DFT results

An interstitial Al atom (Al_i) in triclinic Zr7O8N4 in No. 1 was studied in DFT (r2SCAN), where its ΔV on adding one Al atom equals 12.5 Å^3 and its change in total magnetic moment of the cell on adding one Al atom equals 0.00 μB.